| Formula | Symmetry | Method | Result |
|---|---|---|---|
| cubic Cs2TlGaH6 | Fm-3m | r2SCAN | net moment 0.00 μB per formula unit |
| KZr2Se4 | Cmcm | r2SCAN+rVV10 | net moment 0.00 μB/formula unit |